Formula & Symmetry & Functional & Result \\
\hline
K3AgF4 & Pm-3m & DFT-r2SCAN & volume of the unit cell 140.6 Å³; number of formula units Z 1; volume per atom 17.58 Å³ \\
antifluorite Mg₂Si & - & MACE-MPA-0 (machine-learned potential) & volume of the unit cell (Z = 4) 255.2 Å³ \\